Computed values

Q: What does r2SCAN+rVV10 give for CdSe (R3m, rhombohedral) (at 300 K)?
A: The force from third-order IFCs as % of that from second-order IFCs at classical thermal displacements is 25, the percent of heat-carrying phonon scattering due to four-phonon processes is 44 and the Wigner coherence term as a percentage of total κL is 2.

Task: estimate the r2SCAN+U result for cubic Cr3B7O13Cl (at 300 K).
Answer: force from third-order IFCs as % of that from second-order IFCs at classical thermal displacements 10, percent of heat-carrying phonon scattering due to four-phonon processes 15 and Wigner coherence term as a percentage of total κL 42

Task: estimate the r2SCAN meta-GGA result for ordered Mg0.125Zn0.875O (P3m1, trigonal) (at 300 K).
Answer: force from third-order IFCs as % of that from second-order IFCs at classical thermal displacements 22 and percent of heat-carrying phonon scattering due to four-phonon processes 10

Task: estimate the r2SCAN+U result for Ba2MnNbO6 (C2/c, monoclinic) (at 300 K).
Answer: force from third-order IFCs as % of that from second-order IFCs at classical thermal displacements 15, percent of heat-carrying phonon scattering due to four-phonon processes 4 and Wigner coherence term as a percentage of total κL 9

Q: What does r2SCAN meta-GGA give for TiMnRhGe (F-43m) (at 600 K)?
A: The force from third-order IFCs as % of that from second-order IFCs at classical thermal displacements is 16, the percent of heat-carrying phonon scattering due to four-phonon processes is 13 and the Wigner coherence term as a percentage of total κL is 1.

Task: estimate the r2SCAN meta-GGA result for Zn3MoN4 (Pmn21) (at 600 K).
Answer: force from third-order IFCs as % of that from second-order IFCs at classical thermal displacements 22, percent of heat-carrying phonon scattering due to four-phonon processes 14 and Wigner coherence term as a percentage of total κL 3

Task: estimate the r2SCAN+rVV10 result for ordered Ba0.5Sr0.5S (R-3m, rhombohedral) (at 600 K).
Answer: force from third-order IFCs as % of that from second-order IFCs at classical thermal displacements 26, percent of heat-carrying phonon scattering due to four-phonon processes 13 and Wigner coherence term as a percentage of total κL 4

Q: What does r2SCAN meta-GGA give for ZrS2 (P2_1/m, monoclinic) (at 300 K)?
A: The force from third-order IFCs as % of that from second-order IFCs at classical thermal displacements is 16, the percent of heat-carrying phonon scattering due to four-phonon processes is 4 and the Wigner coherence term as a percentage of total κL is 1.

Q: What does r2SCAN meta-GGA give for SnO(SeO3) (Ima2, orthorhombic) (at 300 K)?
A: The force from third-order IFCs as % of that from second-order IFCs at classical thermal displacements is 14.

Q: What does r2SCAN meta-GGA give for Dy2OS2 (P2_1/c, monoclinic) (at 300 K)?
A: The force from third-order IFCs as % of that from second-order IFCs at classical thermal displacements is 15, the percent of heat-carrying phonon scattering due to four-phonon processes is 4 and the Wigner coherence term as a percentage of total κL is 6.

Task: estimate the r2SCAN meta-GGA result for CuTi2O5 (C2/c, monoclinic) (at 300 K).
Answer: force from third-order IFCs as % of that from second-order IFCs at classical thermal displacements 15, percent of heat-carrying phonon scattering due to four-phonon processes 8 and Wigner coherence term as a percentage of total κL 15

Q: What does r2SCAN meta-GGA give for RhSbS (Pca21) (at 600 K)?
A: The force from third-order IFCs as % of that from second-order IFCs at classical thermal displacements is 18, the percent of heat-carrying phonon scattering due to four-phonon processes is 5 and the Wigner coherence term as a percentage of total κL is 1.

Q: What does r2SCAN+rVV10 give for IrS4 (P2_1/c, monoclinic) (at 300 K)?
A: The force from third-order IFCs as % of that from second-order IFCs at classical thermal displacements is 15, the percent of heat-carrying phonon scattering due to four-phonon processes is 3 and the Wigner coherence term as a percentage of total κL is 1.

Task: estimate the r2SCAN meta-GGA result for CuPtF6 (Cc, monoclinic) (at 300 K).
Answer: force from third-order IFCs as % of that from second-order IFCs at classical thermal displacements 17, percent of heat-carrying phonon scattering due to four-phonon processes 9 and Wigner coherence term as a percentage of total κL 13

Q: What does r2SCAN meta-GGA give for Na2CaP4O12 (P4/nbm, tetragonal) (at 300 K)?
A: The force from third-order IFCs as % of that from second-order IFCs at classical thermal displacements is 13 and the Wigner coherence term as a percentage of total κL is 18.

Task: estimate the r2SCAN meta-GGA result for YWN3 (C2/c, monoclinic) (at 300 K).
Answer: force from third-order IFCs as % of that from second-order IFCs at classical thermal displacements 13, percent of heat-carrying phonon scattering due to four-phonon processes 4 and Wigner coherence term as a percentage of total κL 5

Q: What does r2SCAN meta-GGA give for YBO2Te (Cmc2_1, orthorhombic) (at 300 K)?
A: The force from third-order IFCs as % of that from second-order IFCs at classical thermal displacements is 14.

Task: estimate the r2SCAN+U result for KNiAl2(PO4)3·2H2O (C2/c) (at 300 K).
Answer: force from third-order IFCs as % of that from second-order IFCs at classical thermal displacements 14 and Wigner coherence term as a percentage of total κL 33

Q: What does r2SCAN+rVV10 give for BaSrMgS3 (Pnma, orthorhombic) (at 600 K)?
A: The force from third-order IFCs as % of that from second-order IFCs at classical thermal displacements is 26, the percent of heat-carrying phonon scattering due to four-phonon processes is 11 and the Wigner coherence term as a percentage of total κL is 18.

Task: estimate the r2SCAN meta-GGA result for La5InS8 (I-4) (at 300 K).
Answer: force from third-order IFCs as % of that from second-order IFCs at classical thermal displacements 16, percent of heat-carrying phonon scattering due to four-phonon processes 9 and Wigner coherence term as a percentage of total κL 21

Q: What does r2SCAN meta-GGA give for baddeleyite TiO2 (at 300 K)?
A: The force from third-order IFCs as % of that from second-order IFCs at classical thermal displacements is 12, the percent of heat-carrying phonon scattering due to four-phonon processes is 4 and the Wigner coherence term as a percentage of total κL is 7.

Q: What does r2SCAN meta-GGA give for K4Na2TeO6 (P2_1/c, monoclinic) (at 300 K)?
A: The force from third-order IFCs as % of that from second-order IFCs at classical thermal displacements is 19, the percent of heat-carrying phonon scattering due to four-phonon processes is 10 and the Wigner coherence term as a percentage of total κL is 29.

Q: What does r2SCAN+rVV10 give for CoFeS2 (Aem2, orthorhombic) (at 600 K)?
A: The force from third-order IFCs as % of that from second-order IFCs at classical thermal displacements is 29, the percent of heat-carrying phonon scattering due to four-phonon processes is 24 and the Wigner coherence term as a percentage of total κL is 4.

Q: What does r2SCAN meta-GGA give for AgAlCr4S8 (F-43m, cubic) (at 300 K)?
A: The force from third-order IFCs as % of that from second-order IFCs at classical thermal displacements is 17, the percent of heat-carrying phonon scattering due to four-phonon processes is 6 and the Wigner coherence term as a percentage of total κL is 2.

Task: estimate the r2SCAN+rVV10 result for La2TeS2 (P-3m1) (at 300 K).
Answer: force from third-order IFCs as % of that from second-order IFCs at classical thermal displacements 19, percent of heat-carrying phonon scattering due to four-phonon processes 9 and Wigner coherence term as a percentage of total κL 1

Q: What does r2SCAN meta-GGA give for RuAsP (Pmn2_1, orthorhombic) (at 600 K)?
A: The force from third-order IFCs as % of that from second-order IFCs at classical thermal displacements is 16, the percent of heat-carrying phonon scattering due to four-phonon processes is 5 and the Wigner coherence term as a percentage of total κL is 1.

Task: estimate the r2SCAN meta-GGA result for Sc3SnS6 (R-3) (at 600 K).
Answer: force from third-order IFCs as % of that from second-order IFCs at classical thermal displacements 26, percent of heat-carrying phonon scattering due to four-phonon processes 9 and Wigner coherence term as a percentage of total κL 22

Task: estimate the r2SCAN meta-GGA result for Lu3ScO6 (R-3) (at 600 K).
Answer: force from third-order IFCs as % of that from second-order IFCs at classical thermal displacements 20, percent of heat-carrying phonon scattering due to four-phonon processes 5 and Wigner coherence term as a percentage of total κL 9

Q: What does r2SCAN meta-GGA give for Bi2Cu5B4O14 (P-1, triclinic) (at 300 K)?
A: The force from third-order IFCs as % of that from second-order IFCs at classical thermal displacements is 14.

Task: estimate the r2SCAN meta-GGA result for Ba5B4TeO14 (P4/mnc, tetragonal) (at 300 K).
Answer: force from third-order IFCs as % of that from second-order IFCs at classical thermal displacements 14, percent of heat-carrying phonon scattering due to four-phonon processes 25 and Wigner coherence term as a percentage of total κL 39

Q: What does r2SCAN meta-GGA give for BaPdO2 (Cmcm) (at 600 K)?
A: The force from third-order IFCs as % of that from second-order IFCs at classical thermal displacements is 24, the percent of heat-carrying phonon scattering due to four-phonon processes is 11 and the Wigner coherence term as a percentage of total κL is 6.

Task: estimate the r2SCAN+rVV10 result for AgMg2InTe4 (I-42m, tetragonal) (at 300 K).
Answer: force from third-order IFCs as % of that from second-order IFCs at classical thermal displacements 23, percent of heat-carrying phonon scattering due to four-phonon processes 28 and Wigner coherence term as a percentage of total κL 3